Computed values

DFT-r2SCAN predicts that ZrTi2InC (space group P4/mmm) has a field gradient Vzz (Zr) of -19.3 ×10²¹ V/m², a field gradient's asymmetry (Zr) of 0.00, a quadrupole coupling size (Zr) of 82.2 MHz, a highest NQR line (Zr) of 24.7 MHz, a field gradient Vzz (Ti) of -11.7 ×10²¹ V/m² and a field gradient's asymmetry (Ti) of 0.24.

DFT-r2SCAN predicts that MgAg$_2$Ga (space group P6$_3$/mmc) has a field gradient Vzz (Mg) of -0.40 ×10²¹ V/m², a field gradient's asymmetry (Mg) of 0.00, a quadrupole coupling size (Mg) of 1.91 MHz, a highest NQR line (Mg) of 0.573 MHz, a field gradient Vzz (Ag) of -2.05 ×10²¹ V/m² and a field gradient's asymmetry (Ag) of 0.00.

r²SCAN+U predicts that Li$_5$MoO$_5$ (space group C2/m) has a field gradient Vzz (Mo) of -4.96 ×10²¹ V/m², a field gradient's asymmetry (Mo) of 0.03, a quadrupole coupling size (Mo) of 2.64 MHz and a highest NQR line (Mo) of 0.791 MHz.

DFT-r2SCAN gives ScZnGaGe (space group Pmmm) a field gradient Vzz (Sc) of 0.50 ×10²¹ V/m², a field gradient's asymmetry (Sc) of 0.15, a quadrupole coupling size (Sc) of 2.66 MHz, a highest NQR line (Sc) of 0.568 MHz, a field gradient Vzz (Zn) of 2.17 ×10²¹ V/m² and a field gradient's asymmetry (Zn) of 0.94.

DFT-r2SCAN gives CuAgGa4 (space group P4/mmm) a field gradient Vzz (Cu) of 0.67 ×10²¹ V/m², a field gradient's asymmetry (Cu) of 0.00, a quadrupole coupling size (Cu) of 3.58 MHz, a highest NQR line (Cu) of 1.79 MHz, a field gradient Vzz (Ag) of -4.61 ×10²¹ V/m² and a field gradient's asymmetry (Ag) of 0.00.

DFT-r2SCAN predicts that Ba$_5$InGe$_2$ (space group I4/mcm) has a field gradient Vzz (In) of -10.7 ×10²¹ V/m², a field gradient's asymmetry (In) of 0.00, a quadrupole coupling size (In) of 201 MHz, a highest NQR line (In) of 33.4 MHz, a field gradient Vzz (Ge) of 10.0 ×10²¹ V/m² and a field gradient's asymmetry (Ge) of 0.04.

DFT-r2SCAN gives Cu$_3$AmTe$_3$ (space group R-3) a field gradient Vzz (Cu) of -0.74 ×10²¹ V/m², a field gradient's asymmetry (Cu) of 0.45, a quadrupole coupling size (Cu) of 3.92 MHz, a highest NQR line (Cu) of 2.03 MHz, a field gradient Vzz (Te) of -2.30 ×10²¹ V/m² and a field gradient's asymmetry (Te) of 0.75.

DFT-r2SCAN gives ZrV$_2$P (space group Cmcm) a field gradient Vzz (Zr) of -3.85 ×10²¹ V/m², a field gradient's asymmetry (Zr) of 0.25, a quadrupole coupling size (Zr) of 16.4 MHz, a highest NQR line (Zr) of 4.86 MHz, a field gradient Vzz (V) of -2.65 ×10²¹ V/m² and a field gradient's asymmetry (V) of 0.81.

DFT-r2SCAN predicts that Sc$_3$AsTe (space group P2$_1$/m) has a field gradient Vzz (As) of 4.72 ×10²¹ V/m², a field gradient's asymmetry (As) of 0.28, a quadrupole coupling size (As) of 35.5 MHz, a highest NQR line (As) of 18.0 MHz, a field gradient Vzz (Te) of 11.5 ×10²¹ V/m² and a field gradient's asymmetry (Te) of 0.43.

r²SCAN+rVV10 gives CeBiOS$_2$ (space group P4/nmm) a field gradient Vzz (Bi) of -20.3 ×10²¹ V/m², a field gradient's asymmetry (Bi) of 0.19, a quadrupole coupling size (Bi) of 207 MHz, a highest NQR line (Bi) of 34.4 MHz, a field gradient Vzz (O) of 0.46 ×10²¹ V/m² and a field gradient's asymmetry (O) of 0.38.

DFT-r2SCAN predicts that Cr$_2$Zn$_2$Al$_7$ (space group C2/m) has a field gradient Vzz (Cr) of 1.73 ×10²¹ V/m², a field gradient's asymmetry (Cr) of 0.35, a quadrupole coupling size (Cr) of 6.29 MHz, a highest NQR line (Cr) of 3.21 MHz, a field gradient Vzz (Zn) of 5.27 ×10²¹ V/m² and a field gradient's asymmetry (Zn) of 0.35.

DFT-r2SCAN gives NbCo$_7$ (space group Fm-3m) a field gradient Vzz (Nb) of 0.00 ×10²¹ V/m².

r²SCAN+rVV10 predicts that GaPSe4 (space group C2221) has a field gradient Vzz (Ga) of -4.32 ×10²¹ V/m², a field gradient's asymmetry (Ga) of 0.47, a quadrupole coupling size (Ga) of 17.9 MHz, a highest NQR line (Ga) of 9.25 MHz, a field gradient Vzz (P) of -0.58 ×10²¹ V/m² and a field gradient's asymmetry (P) of 0.53.

r²SCAN+rVV10 gives BaSeS2 (space group P-421m) a field gradient Vzz (S) of 24.0 ×10²¹ V/m², a field gradient's asymmetry (S) of 0.15, a quadrupole coupling size (S) of 40.3 MHz and a highest NQR line (S) of 20.2 MHz.

DFT-r2SCAN predicts that LaMgIrGe$_2$ (space group I-4m2) has a field gradient Vzz (La) of -0.73 ×10²¹ V/m², a field gradient's asymmetry (La) of 0.00, a quadrupole coupling size (La) of 3.64 MHz, a highest NQR line (La) of 0.780 MHz, a field gradient Vzz (Mg) of 0.38 ×10²¹ V/m² and a field gradient's asymmetry (Mg) of 0.00.

DFT-r2SCAN gives Zr6ZnGa (space group P4/mmm) a field gradient Vzz (Zn) of 0.13 ×10²¹ V/m², a field gradient's asymmetry (Zn) of 0.00, a quadrupole coupling size (Zn) of 0.382 MHz, a highest NQR line (Zn) of 0.115 MHz and a field gradient Vzz (Ga) of -0.02 ×10²¹ V/m².

DFT-r2SCAN gives CaMgZn (space group P4/nmm) a field gradient Vzz (Ca) of 0.51 ×10²¹ V/m², a field gradient's asymmetry (Ca) of 0.00, a quadrupole coupling size (Ca) of 0.504 MHz, a highest NQR line (Ca) of 0.108 MHz, a field gradient Vzz (Mg) of -0.14 ×10²¹ V/m² and a field gradient's asymmetry (Mg) of 0.00.

DFT-r2SCAN gives Ti2PtGa (space group P4/mmm) a field gradient Vzz (Ti) of -1.90 ×10²¹ V/m², a field gradient's asymmetry (Ti) of 0.00, a quadrupole coupling size (Ti) of 11.3 MHz, a highest NQR line (Ti) of 2.43 MHz, a field gradient Vzz (Ga) of -0.35 ×10²¹ V/m² and a field gradient's asymmetry (Ga) of 0.00.

DFT-r2SCAN gives V$_3$Pd$_4$ (space group P6/mmm) a field gradient Vzz (V) of -0.38 ×10²¹ V/m², a field gradient's asymmetry (V) of 0.27, a quadrupole coupling size (V) of 0.473 MHz and a highest NQR line (V) of 0.101 MHz.

r²SCAN+rVV10 gives Rb2UO2S2 (space group C2/m) a field gradient Vzz (Rb) of -1.20 ×10²¹ V/m², a field gradient's asymmetry (Rb) of 0.41, a quadrupole coupling size (Rb) of 3.86 MHz, a highest NQR line (Rb) of 1.98 MHz, a field gradient Vzz (U) of 49.6 ×10²¹ V/m² and a field gradient's asymmetry (U) of 0.66.

r²SCAN+rVV10 predicts that PbSe (space group Cmcm) has a field gradient Vzz (Pb) of -20.4 ×10²¹ V/m², a field gradient's asymmetry (Pb) of 0.14, a field gradient Vzz (Se) of -1.04 ×10²¹ V/m² and a field gradient's asymmetry (Se) of 0.75.

DFT-r2SCAN predicts that HfCrGe (space group I4/mmm) has a field gradient Vzz (Hf) of -5.50 ×10²¹ V/m², a field gradient's asymmetry (Hf) of 0.00, a quadrupole coupling size (Hf) of 448 MHz, a highest NQR line (Hf) of 96.1 MHz, a field gradient Vzz (Cr) of -1.49 ×10²¹ V/m² and a field gradient's asymmetry (Cr) of 0.23.

DFT-r2SCAN predicts that Mg$_6$AuGa$_2$ (space group Immm) has a field gradient Vzz (Ga) of -0.76 ×10²¹ V/m², a field gradient's asymmetry (Ga) of 0.43, a quadrupole coupling size (Ga) of 3.14 MHz and a highest NQR line (Ga) of 1.62 MHz.

DFT-r2SCAN gives FeCo$_3$ (space group I4/mmm) a field gradient Vzz (Fe) of -0.50 ×10²¹ V/m² and a field gradient's asymmetry (Fe) of 0.00.

DFT-r2SCAN gives Ta$_6$O (space group C2/m) a field gradient Vzz (O) of -2.68 ×10²¹ V/m², a field gradient's asymmetry (O) of 0.45, a quadrupole coupling size (O) of 1.66 MHz and a highest NQR line (O) of 0.481 MHz.

r²SCAN+rVV10 predicts that NiCoSe4 (space group C2/m) has a field gradient Vzz (Ni) of 1.31 ×10²¹ V/m², a field gradient's asymmetry (Ni) of 0.25, a quadrupole coupling size (Ni) of 5.12 MHz, a highest NQR line (Ni) of 2.59 MHz, a field gradient Vzz (Co) of 2.40 ×10²¹ V/m² and a field gradient's asymmetry (Co) of 0.35.

DFT-r2SCAN predicts that fluorcaphite (SrCa$_4$(PO$_4$)$_3$F) has a field gradient Vzz (Sr) of -3.57 ×10²¹ V/m², a field gradient's asymmetry (Sr) of 0.00, a quadrupole coupling size (Sr) of 26.4 MHz, a highest NQR line (Sr) of 4.39 MHz, a field gradient Vzz (P) of 0.32 ×10²¹ V/m² and a field gradient's asymmetry (P) of 0.23.

DFT-r2SCAN predicts that Ba$_4$LaRu$_3$O$_{12}$ (space group C2/m) has a field gradient Vzz (La) of -7.66 ×10²¹ V/m², a field gradient's asymmetry (La) of 0.29, a quadrupole coupling size (La) of 38.1 MHz and a highest NQR line (La) of 8.10 MHz.

DFT-r2SCAN gives Fe$_5$Co$_3$ (space group Im-3m) a field gradient Vzz (Co) of -1.33 ×10²¹ V/m², a field gradient's asymmetry (Co) of 0.00, a quadrupole coupling size (Co) of 13.5 MHz and a highest NQR line (Co) of 2.89 MHz.

r²SCAN+rVV10 predicts that PbY$_2$I$_2$ (space group P-3m1) has a field gradient Vzz (Pb) of 0.93 ×10²¹ V/m², a field gradient's asymmetry (Pb) of 0.00, a field gradient Vzz (Y) of 0.48 ×10²¹ V/m², a field gradient's asymmetry (Y) of 0.00, a field gradient Vzz (I) of -3.00 ×10²¹ V/m² and a field gradient's asymmetry (I) of 0.00.

DFT-r2SCAN gives ScCoAl (space group P-62m) a field gradient Vzz (Sc) of -1.17 ×10²¹ V/m², a field gradient's asymmetry (Sc) of 0.34, a quadrupole coupling size (Sc) of 6.22 MHz, a highest NQR line (Sc) of 1.32 MHz, a field gradient Vzz (Al) of -0.85 ×10²¹ V/m² and a field gradient's asymmetry (Al) of 0.28.

r²SCAN+rVV10 predicts that CaSn2Sb2 (space group R-3m) has a field gradient Vzz (Sb) of -6.58 ×10²¹ V/m², a field gradient's asymmetry (Sb) of 0.00, a quadrupole coupling size (Sb) of 86.4 MHz and a highest NQR line (Sb) of 25.9 MHz.